r2SCAN gives Sc2PtZn (P4/mmm) an elastic constant (C11) of 156 GPa, an elastic constant (C12) of 94.1 GPa, an elastic constant (C13) of 82.5 GPa, an elastic constant (C33) of 145 GPa, an elastic constant (C44) of 64.4 GPa and an elastic constant (C66) of 69.7 GPa. r2SCAN gives Ga₃AlP₄ (#121) an elastic constant (C11) of 141 GPa, an elastic constant (C12) of 62.7 GPa, an elastic constant (C13) of 62.7 GPa, an elastic constant (C33) of 141 GPa, an elastic constant (C44) of 71.2 GPa and an elastic constant (C66) of 71.2 GPa. r2SCAN predicts that Dy₂OS₂ (#62) has an elastic constant (C11) of 126 GPa, an elastic constant (C12) of 43.7 GPa, an elastic constant (C13) of 55.4 GPa, an elastic constant (C22) of 179 GPa, an elastic constant (C23) of 55.6 GPa and an elastic constant (C33) of 177 GPa. r²SCAN+rVV10 and r²SCAN gives Sr₂MgBiP (#36) an elastic constant (C11) of 89.0 GPa, an elastic constant (C12) of 29.2 GPa, an elastic constant (C13) of 19.8 GPa, an elastic constant (C22) of 70.8 GPa, an elastic constant (C23) of 21.6 GPa and an elastic constant (C33) of 60.2 GPa. r2SCAN gives YSbF₈ (#11) an elastic constant (C44) of 19.4 GPa, an elastic constant (C55) of 26.2 GPa, an elastic constant (C66) of 24.6 GPa, an elastic constant (C15) of 1.5 GPa, an elastic constant (C25) of 0.3 GPa and an elastic constant (C35) of 3.5 GPa. r2SCAN predicts that MgAuO₂ (#2) has an elastic constant (C45) of -25.6 GPa, an elastic constant (C46) of -15.9 GPa and an elastic constant (C56) of 22.9 GPa. r2SCAN gives Sc₃NiRh (#11) an elastic constant (C11) of 117 GPa, an elastic constant (C12) of 101 GPa, an elastic constant (C13) of 71.8 GPa, an elastic constant (C22) of 121 GPa, an elastic constant (C23) of 101 GPa and an elastic constant (C33) of 116 GPa. r2SCAN predicts that CsTaB₂O₆ (#31) has an elastic constant (C44) of 6.0 GPa, an elastic constant (C55) of 97.2 GPa and an elastic constant (C66) of 11.1 GPa. r2SCAN predicts that NbPdZn (#63) has an elastic constant (C44) of 45.2 GPa, an elastic constant (C55) of 88.5 GPa and an elastic constant (C66) of 97.4 GPa. r2SCAN predicts that AgZn₅Ga₄ (#166) has an elastic constant (C11) of 84.9 GPa, an elastic constant (C12) of 69.3 GPa, an elastic constant (C13) of 60.3 GPa, an elastic constant (C33) of 166 GPa, an elastic constant (C44) of 42.5 GPa and an elastic constant (C14) of -5.0 GPa. r2SCAN predicts that GaSiO3 (P-31m) has an elastic constant (C11) of 375 GPa, an elastic constant (C12) of 108 GPa, an elastic constant (C13) of 73.3 GPa, an elastic constant (C33) of 223 GPa, an elastic constant (C44) of 44.3 GPa and an elastic constant (C15) of -19.9 GPa. r2SCAN predicts that Sc₂CoNiAl₄ (#38) has an elastic constant (C11) of 176 GPa, an elastic constant (C12) of 100 GPa, an elastic constant (C13) of 71.3 GPa, an elastic constant (C22) of 192 GPa, an elastic constant (C23) of 71.3 GPa and an elastic constant (C33) of 175 GPa. r2SCAN gives Y₃Cu₄Ge₂ (#189) an elastic constant (C11) of 138 GPa, an elastic constant (C12) of 67.0 GPa, an elastic constant (C13) of 70.9 GPa, an elastic constant (C33) of 171 GPa and an elastic constant (C44) of 72.6 GPa. r2SCAN gives Y₂Au₄Ga₃Al (#115) an elastic constant (C11) of 152 GPa, an elastic constant (C12) of 76.1 GPa, an elastic constant (C13) of 102 GPa, an elastic constant (C33) of 149 GPa, an elastic constant (C44) of 38.0 GPa and an elastic constant (C66) of 29.2 GPa. r2SCAN gives La₂Au₄Ga₃Si (#115) an elastic constant (C11) of 156 GPa, an elastic constant (C12) of 60.6 GPa, an elastic constant (C13) of 90.3 GPa, an elastic constant (C33) of 144 GPa, an elastic constant (C44) of 44.2 GPa and an elastic constant (C66) of 30.2 GPa. r²SCAN+U predicts that Na₂SrMnV₂O₈ (#14) has an elastic constant (C46) of 1.3 GPa. r2SCAN gives HfZr2PtAu2Al3 (Amm2) an elastic constant (C44) of 68.5 GPa, an elastic constant (C55) of 103 GPa and an elastic constant (C66) of 104 GPa. r2SCAN gives KO₂ (#14) an elastic constant (C11) of 43.7 GPa, an elastic constant (C12) of 10.1 GPa, an elastic constant (C13) of 26.1 GPa, an elastic constant (C22) of 57.2 GPa, an elastic constant (C23) of 11.2 GPa and an elastic constant (C33) of 45.0 GPa. r2SCAN gives BaSr2MoN4 (Pmn21) an elastic constant (C11) of 108 GPa, an elastic constant (C12) of 79.8 GPa, an elastic constant (C13) of 71.2 GPa, an elastic constant (C22) of 96.9 GPa, an elastic constant (C23) of 53.0 GPa and an elastic constant (C33) of 78.0 GPa. r2SCAN predicts that La₂Ni₃PdSi₄ (#115) has an elastic constant (C11) of 221 GPa, an elastic constant (C12) of 62.2 GPa, an elastic constant (C13) of 102 GPa, an elastic constant (C33) of 189 GPa, an elastic constant (C44) of 88.1 GPa and an elastic constant (C66) of 37.8 GPa. r2SCAN predicts that Ca3Rh4Si4 (I-43m) has an elastic constant (C11) of 203 GPa, an elastic constant (C12) of 82.3 GPa and an elastic constant (C44) of 46.4 GPa. r2SCAN predicts that Cu4Mo5O17 (P-1) has an elastic constant (C45) of 5.0 GPa, an elastic constant (C46) of -4.2 GPa and an elastic constant (C56) of 1.6 GPa. r2SCAN gives NaCuPO₄ (#14) an elastic constant (C46) of -1.4 GPa. r2SCAN predicts that SrAgScSe₃ (#11) has an elastic constant (C46) of 0.8 GPa. r2SCAN gives Zn₂PN₃ (#36) an elastic constant (C11) of 347 GPa, an elastic constant (C12) of 133 GPa, an elastic constant (C13) of 105 GPa, an elastic constant (C22) of 335 GPa, an elastic constant (C23) of 117 GPa and an elastic constant (C33) of 373 GPa. r2SCAN predicts that Na2ZnSiO4 (Pna21) has an elastic constant (C11) of 111 GPa, an elastic constant (C12) of 38.8 GPa, an elastic constant (C13) of 90.8 GPa, an elastic constant (C22) of 117 GPa, an elastic constant (C23) of 70.6 GPa and an elastic constant (C33) of 147 GPa. r2SCAN predicts that Pt₈Si (#139) has an elastic constant (C11) of 353 GPa, an elastic constant (C12) of 202 GPa, an elastic constant (C13) of 248 GPa, an elastic constant (C33) of 299 GPa, an elastic constant (C44) of 77.5 GPa and an elastic constant (C66) of 21.4 GPa. r2SCAN gives NiCuAu₆ (#139) an elastic constant (C11) of 201 GPa, an elastic constant (C12) of 119 GPa, an elastic constant (C13) of 154 GPa, an elastic constant (C33) of 167 GPa, an elastic constant (C44) of 49.0 GPa and an elastic constant (C66) of 12.0 GPa. r2SCAN predicts that Mg4Pt2Zn (R-3m) has an elastic constant (C11) of 136 GPa, an elastic constant (C12) of 83.6 GPa, an elastic constant (C13) of 53.2 GPa, an elastic constant (C33) of 131 GPa, an elastic constant (C44) of 23.7 GPa and an elastic constant (C14) of -11.7 GPa. r2SCAN gives Rh₂Sb (#62) an elastic constant (C44) of 44.8 GPa, an elastic constant (C55) of 51.7 GPa and an elastic constant (C66) of 72.1 GPa. r2SCAN gives Mg₂AlO₂(BO₃) (#55) an elastic constant (C11) of 401 GPa, an elastic constant (C12) of 112 GPa, an elastic constant (C13) of 66.4 GPa, an elastic constant (C22) of 377 GPa, an elastic constant (C23) of 82.3 GPa and an elastic constant (C33) of 345 GPa. r2SCAN gives ScMg₂HfPd₄ (#166) an elastic constant (C11) of 178 GPa, an elastic constant (C12) of 99.8 GPa, an elastic constant (C13) of 90.3 GPa, an elastic constant (C33) of 186 GPa, an elastic constant (C44) of 30.5 GPa and an elastic constant (C14) of -9.9 GPa.